CaYCuTe2Se [Cmcm, #63] was studied in HSE06 hybrid DFT, where its calculated Eg equals 1.2 eV. Sr5Al2Sn7 [C2/m, #12] was studied in r2SCAN meta-GGA, where its average Bader charge of Sr equals 1.36 e, its average Bader charge of Al equals 0.81 e and its average Bader charge of Sn equals -1.20 e. Ni6Rh5Cu [Cmmm] was studied in r2SCAN meta-GGA, where its formation energy per atom equals 0.0 eV/atom. CdPtUO6 [P-31c, #163] was studied in r2SCAN meta-GGA, where its E_hull equals 52 meV/atom, its cohesive energy Ec equals 5.18 eV/atom, its density equals 8.83 g/cm^3 and its formation enthalpy with spin-orbit coupling equals -1.965 eV/atom. Within vdW-DF-cx, CaYSe2 [P4/mmm, #123] is found to have a formation energy per atom of -2.0 eV/atom. MgSc2Ir [P4/mmm] was studied in DFT (PBEsol) (remark: doubtful), where its avg. Fermi velocity vF equals 3.735 10⁵ m/s. Within HSE06 with spin–orbit coupling, conduction electrons in lithium niobite (LiNbO2) is found to have a peak thermoelectric power factor per relaxation time at room temperature of 19 ×10¹⁰ W/(m K² s), a peak thermoelectric power factor per relaxation time at 600 K of 44 ×10¹⁰ W/(m K² s) and a peak thermoelectric power factor per relaxation time at 900 K of 66 ×10¹⁰ W/(m K² s). BaRh2(P2O7)2 [P-1, #2] was studied in r2SCAN meta-GGA, where its modulus of elasticity in shear equals 52.5 GPa, its Young's modulus E equals 124 GPa, its Poisson ratio (ν) equals 0.18, its density equals 4.13 g/cm^3, its B equals 62.0 GPa and its universal anisotropy factor AU equals 1.2. Within r²SCAN with HSE06 band edges, the Si vacancy (V_{Si}) in CdSiAsP [Cc, #9] is found to have a PL FWHM (300 K, hole capture, initial charge -2) of 0.33 eV. Within r²SCAN+D3(BJ), CuAl4GaO8 [R3m, #160] is found to have an average volume per atom of 9 A^3/atom. Within r2SCAN meta-GGA, LaInIrO6 [P-31c, #163] is found to have a compression modulus of 131 GPa. Within r²SCAN with HSE06 band edges, the Y self-interstitial (Y_{i}) in high-temperature yttrium borohydride (remark: further charges may be stable) is found to have a number of unpaired electrons (q = +3) of 0.00, a number of unpaired electrons (q = +2) of 1 and a number of unpaired electrons (q = 0) of 1.